palladium(III) oxide (R$\bar{3}$c, no. 167) was studied in GGA-PBE, where its total spin moment equals 0.00 μB per formula unit. D019 Ti$_{3}$In (P6$_{3}$/mmc, no. 194) was studied in r²SCAN+rVV10, where its net magnetisation per formula unit equals 0.00 μB. Lu16Pt7Ge8 (Pm) was studied in r²SCAN (remark: the magnetic order is undecided), where its magnetic moment per formula unit equals 0.84 μB. Ti$_{3}$Te$_{2}$ (I4/mmm, no. 139) was studied in r²SCAN, where its magnetic moment equals 0.00 μB per formula unit.